Simulation summary

formula; symmetry; method; result; expt.
Y6NiSe3S2; C2/m; r²SCAN; "modulus of elasticity in shear 48.2 GPa; elastic modulus 119 GPa; lateral contraction ratio ν 0.23; volumetric mass density 5.37 g/cm3; hydrostatic bulk modulus 73.6 GPa; universal elastic anisotropy index 0.40"; -
Y2PdPt3Ga4; P-4m2; r²SCAN; "modulus of elasticity in shear 24.0 GPa; elastic modulus 68.0 GPa; lateral contraction ratio ν 0.42; volumetric mass density 10.4 g/cm3; hydrostatic bulk modulus 134 GPa; universal elastic anisotropy index 3.8"; -
RuB; P-6m2; r²SCAN; "modulus of elasticity in shear 193 GPa; elastic modulus 484 GPa"; -
La5Ag3; P4/mmm; r²SCAN; "modulus of elasticity in shear 19.8 GPa; elastic modulus 50.6 GPa; lateral contraction ratio ν 0.28; volumetric mass density 6.90 g/cm3; hydrostatic bulk modulus 38.3 GPa; universal elastic anisotropy index 0.24"; -
Sr2InAlS5; Cmc2_1; r²SCAN; "modulus of elasticity in shear 20.4 GPa; elastic modulus 54.1 GPa; lateral contraction ratio ν 0.32; volumetric mass density 3.77 g/cm3; hydrostatic bulk modulus 49.7 GPa; universal elastic anisotropy index 4.8"; -
Ta2MoFe; Fm-3m; r²SCAN; "modulus of elasticity in shear 108 GPa; elastic modulus 278 GPa; lateral contraction ratio ν 0.29; volumetric mass density 13.8 g/cm3; hydrostatic bulk modulus 220 GPa; universal elastic anisotropy index 0.24"; -
Fe2Ni8Rh; C2/m; r²SCAN; "modulus of elasticity in shear 97.5 GPa; elastic modulus 254 GPa; lateral contraction ratio ν 0.30; volumetric mass density 9.28 g/cm3; hydrostatic bulk modulus 215 GPa; universal elastic anisotropy index 1.1"; -
ScTeSe4; C2/m; r2SCAN+rVV10; "modulus of elasticity in shear 14.0 GPa; elastic modulus 37.3 GPa; lateral contraction ratio ν 0.33; volumetric mass density 5.23 g/cm3; hydrostatic bulk modulus 33.4 GPa; universal elastic anisotropy index 3.6"; -
Sc2RhPtAl4; Amm2; r²SCAN; "modulus of elasticity in shear 56.3 GPa; elastic modulus 146 GPa; lateral contraction ratio ν 0.30; volumetric mass density 5.99 g/cm3; hydrostatic bulk modulus 118 GPa; universal elastic anisotropy index 0.66"; -
perovskite CdVO3; Pnma; r2SCAN+U; "modulus of elasticity in shear 93.4 GPa; elastic modulus 242 GPa; lateral contraction ratio ν 0.30; volumetric mass density 6.58 g/cm3; hydrostatic bulk modulus 200 GPa; universal elastic anisotropy index 0.10"; -
Sb2O5; Pnma; r²SCAN; "modulus of elasticity in shear 80 GPa; elastic modulus 203 GPa"; -
AgIn2SbTe2; I-4m2; r2SCAN+rVV10; "modulus of elasticity in shear 16 GPa; elastic modulus 43 GPa"; -
YAlSe3; Pm; r2SCAN+rVV10; "modulus of elasticity in shear 18.7 GPa; elastic modulus 47.0 GPa; lateral contraction ratio ν 0.26; volumetric mass density 4.22 g/cm3; hydrostatic bulk modulus 30.9 GPa; universal elastic anisotropy index 1.3"; -
Cs12Cu5V6O24; C2/m; r2SCAN+U; "modulus of elasticity in shear 8 GPa; elastic modulus 22 GPa"; -
Nb2Mn3Ni; P6_3/mmc; r²SCAN; "modulus of elasticity in shear 93.6 GPa; elastic modulus 228 GPa; lateral contraction ratio ν 0.22; volumetric mass density 7.96 g/cm3; hydrostatic bulk modulus 131 GPa; universal elastic anisotropy index 0.11"; -
Zr2Pt; I4/mcm; r²SCAN; "modulus of elasticity in shear 26.5 GPa; elastic modulus 75.1 GPa; lateral contraction ratio ν 0.42; volumetric mass density 10.3 g/cm3; hydrostatic bulk modulus 148 GPa; universal elastic anisotropy index 3.6"; -
Ti3Fe4Si4; Immm; r²SCAN; "modulus of elasticity in shear 88.0 GPa; elastic modulus 221 GPa; lateral contraction ratio ν 0.26; volumetric mass density 5.43 g/cm3; hydrostatic bulk modulus 152 GPa; universal elastic anisotropy index 0.54"; -
ZrNbAg; P4/nmm; r²SCAN; "modulus of elasticity in shear 44.6 GPa; elastic modulus 120 GPa; lateral contraction ratio ν 0.35; volumetric mass density 8.41 g/cm3; hydrostatic bulk modulus 130 GPa; universal elastic anisotropy index 0.07"; -
Zr2C; P-3m1; r²SCAN; modulus of elasticity in shear 51 GPa; -
CuSnBi; F-43m; r²SCAN; "modulus of elasticity in shear 9.1 GPa; elastic modulus 26.2 GPa; lateral contraction ratio ν 0.43; volumetric mass density 8.91 g/cm3; hydrostatic bulk modulus 67.0 GPa; universal elastic anisotropy index 13"; -
Mo5N6; P63/mcm; r²SCAN; "modulus of elasticity in shear 220 GPa; elastic modulus 538 GPa; lateral contraction ratio ν 0.22; volumetric mass density 8.17 g/cm3; hydrostatic bulk modulus 323 GPa; universal elastic anisotropy index 0.09"; -
Lu5Si3; P6_3/mcm; r²SCAN; "modulus of elasticity in shear 68.4 GPa; elastic modulus 162 GPa; lateral contraction ratio ν 0.18; volumetric mass density 8.95 g/cm3; hydrostatic bulk modulus 83.9 GPa; universal elastic anisotropy index 0.10"; density = 8.884 g/cm³ (X-ray)
Na2CuSb; Cmcm; r2SCAN+rVV10; "modulus of elasticity in shear 17 GPa; elastic modulus 43 GPa"; -
apatite-type Ba5(AsO4)3Cl; -; r²SCAN; "modulus of elasticity in shear 29.7 GPa; elastic modulus 76.5 GPa; lateral contraction ratio ν 0.29; volumetric mass density 5.02 g/cm3; hydrostatic bulk modulus 59.5 GPa; universal elastic anisotropy index 0.07"; -
Sc3InO6; R-3; r²SCAN; "modulus of elasticity in shear 75 GPa; elastic modulus 198 GPa"; -
Ag2AuZn; I4/mmm; r²SCAN; "modulus of elasticity in shear 23.4 GPa; elastic modulus 65.8 GPa; lateral contraction ratio ν 0.40; volumetric mass density 12.1 g/cm3; hydrostatic bulk modulus 115 GPa; universal elastic anisotropy index 6.6"; -
Mg3PtAu2; P4/mmm; r²SCAN; "modulus of elasticity in shear 31.1 GPa; elastic modulus 84.7 GPa; lateral contraction ratio ν 0.36; volumetric mass density 10.9 g/cm3; hydrostatic bulk modulus 103 GPa; universal elastic anisotropy index 5.7"; -
Y3AsTe3; P21/m; r2SCAN+rVV10; "modulus of elasticity in shear 28 GPa; elastic modulus 70 GPa"; -
MgPd8Ga2; C2/m; r²SCAN; "modulus of elasticity in shear 41.1 GPa; elastic modulus 113 GPa; lateral contraction ratio ν 0.38; volumetric mass density 10.3 g/cm3; hydrostatic bulk modulus 152 GPa; universal elastic anisotropy index 2.1"; -
YAgAu2Zn2; P-3m1; r²SCAN; "modulus of elasticity in shear 34.8 GPa; elastic modulus 93.7 GPa; lateral contraction ratio ν 0.35; volumetric mass density 10.8 g/cm3; hydrostatic bulk modulus 97.7 GPa; universal elastic anisotropy index 0.32"; -
HfZr3N2; P-3m1; r2SCAN+rVV10; "modulus of elasticity in shear 82 GPa; elastic modulus 212 GPa"; -
Pt11Ge6; Imm2; r²SCAN; "modulus of elasticity in shear 36 GPa; elastic modulus 103 GPa"; -